{"compound": "YB", "space_group": "R3̄m", "method": "r²SCAN+rVV10", "interlayer slip barrier per unit area [meV Å⁻²]": 1.91, "energy barrier for interlayer sliding at the more resistant gap if two exist [meV Å⁻²]": 1.91}
{"compound": "Ag₂CuGaS₄", "space_group": "I4̄", "method": "HSE", "maximum absolute local magnetic moment on Cu (atomic-sphere integration) [μ_B]": 0.11}
{"compound": "kieserite-type ZnSeO₄·H₂O", "method": "r²SCAN", "volume [A^3/atom]": 10.7}
{"compound": "TaRu₃", "space_group": "Pm3̄m", "method": "r²SCAN", "Ta RMS displacement per axis at 0 K [angstrom]": 0.030, "Ru RMS displacement per axis at 0 K [angstrom]": 0.033}